Calculated properties

r²SCAN gives LiNbO3-type ZnGeO3 (R3c) a high-frequency dielectric constant of 4.30, an ε_0 − ε_∞ of 13.7, a refractive index (RI) of 2.07, a linear birefringence of 0.025, an electronic zero-frequency reflectivity R(0) of 0.122 and an α_e of 5.93 Å³ per formula unit. HSE06 predicts that LaZnAl11O19 (P63mc) has a high-frequency dielectric constant of 3.24, a refractive index (RI) of 1.80, a linear birefringence of 0.003, an electronic zero-frequency reflectivity R(0) of 0.081 and an α_e of 30.4 Å³ per formula unit.